Simulation summary

* Ca₂Ir₄GaP₃ (calcium iridium gallium phosphide) in P4̄m2: r²SCAN field gradient Vzz (Ca) 1.40 ×10²¹ V/m², field gradient's asymmetry (Ca) 0.48, quadrupole coupling size (Ca) 1.38 MHz, highest NQR line (Ca) 0.289 MHz, field gradient Vzz (Ga) -5.33 ×10²¹ V/m², field gradient's asymmetry (Ga) 0.00
* Mn₃Cu₁₃ intermetallic in Im3̄m, (100) surface: r²SCAN surface energy 1.62 J/m²
* C3H3F3NNaO3S in Pnma: r²SCAN+rVV10 energy above hull 282 meV/atom, cohesive energy 4.42 eV/atom, density 1.98 g/cm³
* Nb₃C₂Sb in P6₃/mmc: r²SCAN magnetic moment 0.00 μB per atom
* CdPb₃S₄ (cadmium lead sulfide) in Pm3̄m: BLYP volume 27.2 Å³ per atom
* Au₂GaAsSe₄ in I4̄: PET-OMat-S+D3(BJ) (machine-learned potential) volume 25.8 Å³ per atom
* MgCoCr₄O₈ (magnesium cobalt chromium oxide) in I4̄m2: r²SCAN Curie Weiss temperature -320 K
* Sc₂Pt₄GaGe (scandium platinum gallium germanide) in Amm2: r²SCAN resistivity times mean free path along worst axis 41.6 ×10⁻¹⁶ Ω m²
* O₀.₆₆₆₇Ge₀.₃₃₃₃ glass, Ni-on-Ge substitution (Ni_{Ge}), EF = E_VBM, μ_Ni = E(fcc Ni), μ_Ge = E(elemental Ge), energies per atom, average over sites: r²SCAN (remark: the same calculation in HSE06 failed its lab check; a learned potential made the glass) formation energy (charge +1) 4.43 eV, formation energy (charge 0) 4.59 eV, formation energy (charge -1) 6.20 eV, formation energy (charge -2) 10.03 eV
* Sr2LaGaO5 in Fmmm, La vacancy: r²SCAN with HSE06 band edges unpaired electrons (charge +1) 0.00, unpaired electrons (charge 0) 1, unpaired electrons (charge -1) 0.00, unpaired electrons (charge -3) 0.00
* ordered ZrGe₀.₂₅Si₀.₇₅ in Pm: r²SCAN states at the Fermi level 0.21 per eV per atom
* KTlSr₂Cl₆ (potassium thallium strontium chloride) in R3: HSE06 calculated least direct gap 5.47 eV, calculated band gap with spin-orbit coupling 5.20 eV, calculated least direct gap with spin-orbit coupling 5.20 eV
* RbFeP₂O₇ (110) surface in P2₁/c, O termination above half a plane of Rb₂O₂ and Rb, from the bulk band edges: HSE06 surface ionization energy 7.81 eV
* MgZr₃N (magnesium zirconium nitride) in Cmcm: r²SCAN elastic constant (C11) 255 GPa, elastic constant (C12) 62.0 GPa, elastic constant (C13) 65.0 GPa, elastic constant (C22) 142 GPa, elastic constant (C23) 68.1 GPa, elastic constant (C33) 183 GPa
* Y₃Zn₄Ga₂ intermetallic in C2/m: r²SCAN shear modulus 54.7 GPa, Young's modulus 133 GPa, Poisson ratio 0.22, density 6.14 g/cm³, hydrostatic bulk modulus 75.3 GPa, universal anisotropy index 0.63
* alpha-Bi₂Mo₃O₁₂: optB88-vdW formation energy -1.99 eV per atom
* Na₂Pb₃S₄ (sodium lead sulfide) in C2/m: r²SCAN+rVV10 magnetic moment 0.00 μB per atom
* PaRu₂In intermetallic in Fm3̄m, (001) in-plane biaxial strain of +1.6%, no out-of-plane cell relaxation: GGA-PBEsol (remark: doubtful: the average over energy may be far from the value at the Fermi level itself, and can even change the other way) density of states within about 0.2 eV of the Fermi level 1.025 states/eV per atom, mean Fermi velocity 1.352 10⁵ m/s
* BaNiIr2 in R-3m: r²SCAN shear modulus 42.5 GPa, Young's modulus 112 GPa, Poisson ratio 0.32, density 10.5 g/cm³, hydrostatic bulk modulus 95.0 GPa, universal anisotropy index 8.0
* Ca₃N₂ (calcium nitride) in R3̄c, C-on-N substitution (C_{N}): HSE06 transition level above valence band (+3/+2) 0.68 eV, transition level below conduction band (+3/+2) 1.04 eV, transition level above valence band (+2/+1) 1.13 eV, transition level below conduction band (+2/+1) 0.58 eV, transition level above valence band (+1/0) 1.45 eV, transition level below conduction band (+1/0) 0.26 eV
* monoclinic perovskite BiMnO₃ in C2/c, T/K = 300: r²SCAN+U frequency below which heat is carried (50%) 45 cm-1, frequency below which heat is carried (90%) 220 cm-1
* Sr₅Al₂Si₇ (strontium aluminum silicide) in C2/m: r²SCAN bulk modulus 49 GPa
* Cu₃Ni₃Sn₂ intermetallic in P3̄m1, 2:2 superlattice: r²SCAN volume 13.3 Å³ per atom
* Mo₃PtB₄ (molybdenum platinum boride) in Pmmm, uniaxial strain ∥ [100]: +1.5%: OFR2 volume 10.4 Å³ per atom
* Pt₅Sb₂ (platinum antimonide) in C2/c: r²SCAN field gradient Vzz (Sb) -7.62 ×10²¹ V/m², field gradient's asymmetry (Sb) 0.26, quadrupole coupling size (Sb) 100 MHz, highest NQR line (Sb) 29.6 MHz
* FeB-type YNi: r²SCAN+rVV10 cohesive energy 4.99 eV per atom
* hexagonal Co2Ge in P63/mmc, j: 1.15, double counting: fixed, bands: pbesol, kelvin: 600: PBEsol+DMFT at 600 K with J = 1.15 eV and a fixed double counting, paramagnetic paramagnet's gap by DMFT 0.0 eV, mass enhancement by DMFT 1.90, electronic heat capacity coefficient γ by DMFT, per formula unit 17.7 mJ/(mol K²), paramagnet's largest lasting local moment along one axis by DMFT 0.70 μB, largest instantaneous local moment along one axis by DMFT 1.57 μB; vs measured: Co2Ge (hexagonal, P63/mmc): band gap 0 eV (metallic, no gap)
* Na₂BiInBr₆ (sodium bismuth indium bromide) in R3: r²SCAN+rVV10 formation energy -1.17 eV per atom
* La₄PdAu intermetallic in P4/mcc: r²SCAN volume 30.3 Å³ per atom
* CaNi₂O₅ (calcium nickel oxide) in Pmmn, (100) surface, 3.6 Å thick film: GGA-PBEsol surface ionization energy 5.08 eV
* CaRuSi (calcium ruthenium silicide) in P4/nmm: r²SCAN unscreened plasma energy of free electrons 2.46 eV, least unscreened plasma energy over polarisations 1.47 eV, lowest plasmon 16.36 eV, interband onset 0.42 eV, sunlight absorbed by an opaque piece 52 %, daylight through a 10 nm film 34 %
* Ba2CaTe3 in P-3m1: SevenNet-0+D3(BJ) (machine-learned potential) bulk modulus 35 GPa